Computed values

monoclinic SrFeO₂Br (#12) by r2SCAN+U → m_e*[100] 24 m₀, electron mass parallel to the b-axis 27 m₀
monoclinic Cs₃TbBi₂Te₆ (#12) by r2SCAN+rVV10 → m_e*[100] 0.30 m₀, electron mass parallel to the b-axis 0.34 m₀, conduction-band effective mass normal to the (001) plane 5.4 m₀
orthorhombic K₂LiMnBr₅ (#36) by r2SCAN+U+rVV10 → m_e*[100] 2.3 m₀, electron mass parallel to the b-axis 18 m₀, electron effective mass m_e* along the c direction 35 m₀
monoclinic Ba₂GdTaO₆ (#12) by r2SCAN → electron mass parallel to the b-axis 0.47 m₀, effective mass m_n* for electrons 2° away from the c axis 0.53 m₀, CB effective mass m_e* at 2° from the a* direction 2.7 m₀
rhombohedral CaCd₃Cl₈ (#166) by r2SCAN+rVV10 → ab-plane effective electron mass 0.39 m₀, electron effective mass m_e* along the c direction 0.47 m₀
monoclinic KNaTeO₄ (#11) by r2SCAN → electron mass parallel to the b-axis 0.60 m₀, CB effective mass m_e* at 5° from the a* direction 0.68 m₀, effective mass m_n* for electrons 5° away from the c axis 0.74 m₀
triclinic MnIn₂SeS₃ (#1) by r2SCAN+rVV10 → conduction-band effective mass at 11° from [01−1] 0.26 m₀, electron effective mass along a direction 17° from [100] 0.29 m₀, m_e* (22° from c*) 0.32 m₀
monoclinic RbC₃O₃ (#12) by r2SCAN → effective mass m_n* for electrons 15° away from the c axis 1.1 m₀, CB effective mass m_e* at 15° from the a* direction 2.6 m₀, electron mass parallel to the b-axis 5.5 m₀